{"formula": "orthorhombic Al2 O4 V1", "sg": "Imma", "xc": "r2SCAN+U", "cell volume [Å³]": 269.1, "number of atoms in the cell": 28}
{"formula": "triclinic Fe1 Mg3 O4", "sg": "P-1", "xc": "r2SCAN+U", "cell volume (Z = 1) [Å³]": 76.40}
{"formula": "monoclinic Cd3 Ga3 S2 Sb3 Se1", "sg": "Cm", "xc": "MACE-MPA-0 (machine-learned potential)", "cell volume [Å³]": 687.2, "number of atoms in the cell": 24}
{"formula": "monoclinic Mo2 S4 Se2 Si1", "sg": "C2/m", "xc": "optB86b-vdW", "cell volume [Å³]": 680.4, "number of atoms in the cell": 36}
{"formula": "monoclinic Bi3 Nb12 O36 Y1", "sg": "Cm", "xc": "r2SCANh", "cell volume (Z = 2) [Å³]": 1319, "volume per atom [Å³]": 12.68}
{"formula": "triclinic H1 Hg1 I1", "sg": "P1", "xc": "rev-vdW-DF2", "cell volume [Å³]": 184.4, "number of atoms in the cell": 6, "volume per atom [Å³]": 30.73}
{"formula": "cubic Ge4 Li1 Mg8", "sg": "Pm-3m", "xc": "r2SCAN+rVV10", "cell volume [Å³]": 264.2, "number of formula units Z": 1}
{"formula": "Ge5Si", "sg": "P21", "xc": "PBEsol", "cell volume [Å³]": 239.5, "number of formula units Z": 2}
{"formula": "rhombohedral potassium bismuth sulfide", "sg": "R-3m", "xc": "r2SCAN", "cell volume (hexagonal axes, Z = 3) [Å³]": 327.4}
{"formula": "tetragonal zinc telluride", "sg": "P42/mnm", "xc": "PET-OMat-S (machine-learned potential)", "cell volume (8 atoms) [Å³]": 249.3, "volume per atom [Å³]": 31.16}
{"formula": "rhombohedral ordered UAs0.5P0.5", "sg": "R-3m", "xc": "PBE", "cell volume (hexagonal axes, 12 atoms) [Å³]": 273.5, "volume per atom [Å³]": 22.79}
{"formula": "monoclinic Mo1 Si8 Ta1 W1 Zr1", "sg": "P2", "xc": "PET-OMAD-S (machine-learned potential)", "cell volume [Å³]": 170.5, "number of formula units Z": 1}
{"formula": "rhombohedral Au1 Cl4 Li3", "sg": "R3m", "xc": "WC", "cell volume (hexagonal axes, Z = 3) [Å³]": 512.0}
{"formula": "tetragonal Ag2 Al3 Cu1 W2", "sg": "P4mm", "xc": "vdW-DF-cx", "cell volume [Å³]": 121.8, "number of atoms in the cell": 8}
{"formula": "monoclinic ordered Ti2GaSn2.5Ge0.5", "sg": "Cm", "xc": "r2SCAN", "cell volume (24 atoms) [Å³]": 459.3, "volume per atom [Å³]": 19.14}
{"formula": "tetragonal Hf1 O6 Sr2 Ti1", "sg": "P4/mmm", "xc": "PBEsol", "cell volume [Å³]": 128.4, "number of formula units Z": 1}
{"formula": "Co6Ag2FeNi", "sg": "Amm2", "xc": "PET-OMat-S (machine-learned potential)", "cell volume (20 atoms) [Å³]": 251.6}
{"formula": "Zr4PdCuGe4P2S2", "sg": "P-4m2", "xc": "r2SCAN", "cell volume [Å³]": 238.3, "number of formula units Z": 1}
{"formula": "cubic Mn1 S4 Sc2", "sg": "Fd-3m", "xc": "PBE", "cell volume (56 atoms) [Å³]": 1192, "volume per atom [Å³]": 21.29}
{"formula": "tetragonal Ga1 Ni1 Ta4", "sg": "I422", "xc": "r2SCAN", "cell volume [Å³]": 193.6, "number of atoms in the cell": 12}
{"formula": "Sn2S3Te", "sg": "C2/m", "xc": "r2SCAN+D3(BJ)", "cell volume (24 atoms) [Å³]": 615.3}
{"formula": "rhombohedral As3 Ga4 In1 N2", "sg": "R3m", "xc": "HSE06", "cell volume (hexagonal axes, 30 atoms) [Å³]": 569.1}
{"formula": "triclinic Br1 I1 Pu1 Se2", "sg": "P-1", "xc": "r2SCAN+rVV10", "cell volume (10 atoms) [Å³]": 327.4, "volume per atom [Å³]": 32.74}
{"formula": "Zr2Mo2C3", "sg": "R-3m", "xc": "r2SCAN+rVV10", "cell volume (hexagonal axes, Z = 3) [Å³]": 271.4, "volume per atom [Å³]": 12.92}